1. bixbyite In<sub>2</sub>O<sub>3</sub> in Ia-3, no. 206, defect pair of a hafnium substitutional on indium and an oxygen vacancy: HSE06 hybrid DFT transition level above valence band (+3/+2) 2.32 eV, transition level below conduction band (+3/+2) 0.28 eV, transition level above valence band (+2/+1) 2.37 eV, transition level below conduction band (+2/+1) 0.23 eV
2. ScInS<sub>2</sub> in R-3m, no. 166, sulfur self-interstitial: DD-RSH-CAM (remark: further charges may be stable) transition level above valence band (0/-2) 0.57 eV, transition level below conduction band (0/-2) 0.31 eV
3. Cd<sub>3</sub>SeS<sub>2</sub> in Fdd2, no. 43, fluorine substitutional on sulfur, site 8a at 0 0 0.63: HSE06 hybrid DFT transition level above valence band (+1/0) 1.87 eV, transition level below conduction band (+1/0) 0.02 eV
4. h-BN in P6<sub>3</sub>/mmc, no. 194, ruthenium substitutional on boron: HSE06 hybrid DFT (remark: further charges may be stable) transition level above valence band (-2/-3) 5.45 eV
5. BaAg<sub>2</sub>SnSe<sub>4</sub> in I222, no. 23, silver vacancy: HSE06 hybrid DFT transition level above valence band (0/-1) 0.03 eV, transition level below conduction band (0/-1) 0.83 eV
6. Ag<sub>2</sub>PSe<sub>3</sub> in P2<sub>1</sub>2<sub>1</sub>2<sub>1</sub>, no. 19, selenium vacancy, site 4a at 0.24 0.2 0.79: DD-RSH-CAM transition level above valence band (0/-2) 1.64 eV, transition level below conduction band (0/-2) 0.53 eV
7. CaBi<sub>6</sub>V<sub>4</sub>O<sub>20</sub> in P-1, no. 2, oxygen vacancy, site 2i at 0.06 0.81 0.42: HSE06 hybrid DFT (remark: further charges may be stable) transition level above valence band (+2/+1) 3.13 eV, transition level below conduction band (+2/+1) 0.86 eV, transition level above valence band (+1/0) 3.38 eV, transition level below conduction band (+1/0) 0.60 eV
8. MgAl2O4 spinel in Fd-3m, O vacancy: r2SCAN with HSE06 band edges (remark: further charges may be stable) transition level above valence band (+2/+1) 3.41 eV, transition level below conduction band (+2/+1) 3.76 eV, transition level above valence band (+1/0) 4.17 eV, transition level below conduction band (+1/0) 3.00 eV
9. Y<sub>4</sub>Al<sub>4</sub>O<sub>11</sub> in P1, no. 1, oxygen vacancy, site 1a at 0.22 0.84 0.71: HSE06 hybrid DFT (remark: The perfect crystal gains by a distortion that a defect or a carrier set off in another calculation, so it is probably unstable at 0 K, and these numbers are for the undistorted form) transition level above valence band (+1/0) 0.42 eV, transition level below conduction band (+1/0) 2.35 eV, transition level above valence band (0/-1) 2.15 eV, transition level below conduction band (0/-1) 0.62 eV, transition level above valence band (-1/-2) 2.45 eV, transition level below conduction band (-1/-2) 0.32 eV
10. RbSmO<sub>2</sub> in R-3m, no. 166, rubidium antisite on the samarium site: DD-RSH-CAM (remark: further charges may be stable; 4f levels left out) transition level above valence band (-1/-2) 2.62 eV, transition level below conduction band (-1/-2) 3.90 eV
11. RbBS<sub>3</sub> in P2<sub>1</sub>/c, no. 14, oxygen substitutional on sulfur, site 4e at 0.06 0.7 0.87: r2SCAN with HSE06 band edges (remark: further charges may be stable) transition level above valence band (+1/0) 0.49 eV, transition level below conduction band (+1/0) 2.98 eV
12. Zn2TaN3 in Cmc21, N vacancy, site 8b at 0.16 0.17 0.38: HSE06 hybrid DFT transition level above valence band (0/-1) 3.00 eV, transition level below conduction band (0/-1) 0.49 eV, transition level above valence band (-1/-2) 3.37 eV, transition level below conduction band (-1/-2) 0.13 eV
13. monoclinic HfO<sub>2</sub>, defect pair of a zirconium substitutional on hafnium and a zirconium substitutional on hafnium: HSE06 hybrid DFT transition level above valence band (0/-1) 5.48 eV, transition level below conduction band (0/-1) 0.21 eV
14. Ca3In2As4 in Pnnm, interstitial As: r2SCAN+rVV10 with HSE06 band edges (remark: further charges may be stable) transition level above valence band (+1/-1) 0.33 eV, transition level below conduction band (+1/-1) 0.55 eV
15. amorphous InGaZnO4, lead substituting for indium (PbIn), ⟨…⟩ over sites: r2SCAN meta-GGA (remark: the same calculation in HSE06 failed its lab check; a learned potential made the glass) transition level above valence band (+1/0) 1.15 eV, transition level above valence band (0/-1) 0.96 eV, transition level above valence band (+1/-1) 1.06 eV
16. matlockite-type NdOCl, oxygen self-interstitial: HSE06 hybrid DFT (remark: 4f levels left out) transition level above valence band (+2/0) 0.57 eV, transition level below conduction band (+2/0) 5.49 eV, transition level above valence band (0/-1) 3.26 eV, transition level below conduction band (0/-1) 2.80 eV, transition level above valence band (-1/-2) 3.28 eV, transition level below conduction band (-1/-2) 2.78 eV